Simulation summary

formula & space group & functional & result \\
\hline
Nb3Mo2CrC6 & C2/m & GGA-PBEsol & unit cell volume 254.3 Å³; number of atoms in the cell 24 \\
Ni6SnTeSe & I4mm & r2SCAN+rVV10 & unit cell volume 255.2 Å³; number of formula units Z 2; volume per atom 14.18 Å³ \\
Ba6Pd2Zn & P-31m & GGA-PBEsol & unit cell volume 399.3 Å³; number of formula units Z 1 \\
BeAl31As32 & P-43m & r2SCAN meta-GGA & unit cell volume 1453 Å³; number of atoms in the cell 64 \\
Mn2PtAl & Pm & r2SCAN meta-GGA & unit cell volume 57.56 Å³; number of atoms in the cell 4 \\
Ca2FeWO6 & P-1 & r2SCAN+U & unit cell volume (10 atoms) 119.4 Å³; volume per atom 11.94 Å³ \\
TaNb3S8 & C2/m & r2SCAN+D3(BJ) & unit cell volume 463.5 Å³; number of formula units Z 2 \\
Y4InSe3 & I4/mmm & PET-OMat-S (machine-learned potential) & unit cell volume (16 atoms) 411.5 Å³ \\
Mg2YCu2 & I4/mmm & HSE06 hybrid DFT & unit cell volume 199.0 Å³; number of formula units Z 2; volume per atom 19.90 Å³ \\
InGa2P3 & Imm2 & GFN1-xTB (tight binding) & unit cell volume 280.7 Å³; number of atoms in the cell 12; volume per atom 23.39 Å³ \\
K2PbHfTe4 & P2/m & BEEF-vdW & unit cell volume 293.4 Å³; number of atoms in the cell 8 \\
Ag3CuAl3 & I4mm & GGA-PBEsol & unit cell volume (14 atoms) 213.3 Å³ \\